r2SCAN meta-GGA predicts that LaOs2B2 (Fddd) has a small-sphere absorption in water over the 400–700 nm range of 12 μm²/μm³ and a small-sphere absorption in water over the 700–1350 nm range of 4.5 μm²/μm³.
r2SCAN meta-GGA predicts that Zr₃Rh₉Sn₃Si₂ (P6̄2m, No. 189) has a small-sphere absorption in water over the 400–700 nm range of 13 μm²/μm³ and a small-sphere absorption in water over the 700–1350 nm range of 4.7 μm²/μm³.
r2SCAN meta-GGA gives Pt₅Ga (Cmmm, No. 65) a small-sphere absorption in water over the 400–700 nm range of 12 μm²/μm³ and a small-sphere absorption in water over the 700–1350 nm range of 3.4 μm²/μm³.
r2SCAN meta-GGA gives Cu₅AuZn₇ (Imm2, No. 44) a small-sphere absorption in water over the 400–700 nm range of 11 μm²/μm³ and a small-sphere absorption in water over the 700–1350 nm range of 3.1 μm²/μm³.